First-principles data

ScAg5Zn6 (Immm) by DFT-r2SCAN → (ρλ)_max (worst transport axis) 16.1 ×10⁻¹⁶ Ω m²
Pb2FeO2BrCl (Cm) by r2SCAN+U+rVV10 → calculated min. direct gap 2.56 eV, calculated band gap with SOC 2.21 eV
NiVO3 (P-1), for T = 300 K by r2SCAN+U → lattice thermal conductivity κ_L 12 W/mK, isotopically pure lattice thermal conductivity 12 W/mK, lattice thermal conductivity κ_L for 100 nm grains 7.5 W/mK, lattice contribution to the thermal diffusivity 3.9 mm²/s, heat capacity at constant volume (C_v) 3.16 MJ/(m³ K), heat-capacity-weighted anharmonic linewidth (% of frequency) 1.8
Sr2InTaO6 (C2/m), tin-for-indium substitution (SnIn), at the defect's most favorable μ limit by r2SCAN with HSE06 band edges → formation energy ΔE_f with the Fermi level at the center of the bandgap -0.65 eV